RbTlHgBr₄ [P2₁/m] by hybrid DFT (HSE06) => theoretical least direct gap 3.65 eV, theoretical band gap with spin-orbit coupling 3.48 eV, theoretical least direct gap with spin-orbit coupling 3.50 eV
cobalt monoboride [I4₁/amd] by DFT (r2SCAN) => magnetisation 0.23 T, spin polarisation at Fermi level -26 %
BaZn₂(AsO₄)₂ [R3̄] by DFT (r2SCAN) => bulk modulus 67 GPa
LiMnTeO₆ [P312] by DFT (r2SCAN) => interband ε2 (3 eV) 1.7, interband ε2 (5 eV) 4.3
LaInS3 [Pnma], F on S's site, site 4c at 0.35 0.25 0.51 by r2SCAN with HSE06 band edges => transition level above valence band (+1/0) 1.78 eV, transition level below conduction band (+1/0) 0.01 eV
rubidium nickel tribromide (213̄0) surface [P6₃/mmc], half a layer of Ni termination above 2 Br by r2SCAN+U+rVV10 => surface energy 0.39 J/m2
Ga₂Te₅ (121) (I4/m) with a GeO₂ (101) (P4₂/mnm) overlayer by r2SCAN+rVV10 => work of separation 0.66 J/m², shortest distance across 1.91 Å, interface dipole 0.59 eV
Sr₂Sn [Pnma], 600 K by DFT (r2SCAN) => frequency below which heat is carried (50%) 33 cm-1, frequency below which heat is carried (90%) 89 cm-1
HfTiP [P6̄2m], +0.5% uniaxial strain parallel to [112̄0] by DFT (r2SCAN) => volume 16.0 Å³/atom
MnCo [P4/mmm] by revTPSS => density 8.89 g/cm³, states at Fermi level 0.57 per eV per atom
Er(OH)₂Cl (100) surface [P2₁/m], O termination above H, from the bulk band edges by r2SCAN+rVV10 (remark: 4f levels left out) => surface electron affinity 2.16 eV
PZT 75/25 [Pm], v(O), 1b site (0.11, 0.5, 0.43) by r2SCAN with HSE06 band edges (remark: further charges may be stable; The perfect crystal gains by a distortion that a defect or a carrier set off in another calculation, so it is probably unstable at 0 K, and these numbers are for the undistorted form) => transition level above valence band (+2/0) 3.02 eV, transition level below conduction band (+2/0) 0.92 eV
AlMo3N5 [P21], no spin by DFT (r2SCAN) => volume 10.2 Å³/atom
Th₃Si₂ [P4/mbm] by DFT (r2SCAN) => formation energy -0.68 eV/atom [expt.: formation enthalpy -279.6 kJ/mol (298 K)]
Mg4Pt2GaSi [P-6m2] by DFT (r2SCAN) => volume 17.3 Å³/atom
ZrRu₂Si [Fm3̄m], -1% uniaxial strain parallel to [001] by DFT (r2SCAN) => theoretical band gap 0.31 eV
Rb₂AuAgS₂ [C2/m] by DFT-PBEsol => theoretical smallest direct gap 1.572 eV
WPt3 [P-6m2] by DFT (r2SCAN) => formation energy -0.16 eV/atom
Ti₂FeH₂ [I4/mmm] by DFT (LDA) => formation energy -0.60 eV/atom
Mg2AlNbO6 [R3] by DFT (r2SCAN) => density 4.31 g/cm³, energy above competing phases 40 meV/atom, cohesive energy 6.10 eV/atom
MnSb₄Se₇ [C2/m] by hybrid DFT (HSE06) => theoretical least direct gap 0.74 eV, theoretical band gap with spin-orbit coupling 0.61 eV
TeOF2 [P21] by r2SCAN+rVV10 => thermal expansion at 300 K (a) 7.2 ppm/K, thermal expansion at 300 K (b) 60.0 ppm/K, thermal expansion at 300 K (c) -5.8 ppm/K
magnesium sulphide [F4̄3m], temperature: 300 by r2SCAN+rVV10 => lattice thermal conductivity along c at 300 K by the Boltzmann equation in r2SCAN 42.00 W/(m K)
Li2ReCl6 [R-3] by HSE06+D3(BJ) (remark: doubtful) => hole mass (harmonic mean over directions) 2.024 m_e